KSrCO3F (space group P-6m2); LDA; unit cell volume 104.8 Å³; number of formula units Z 1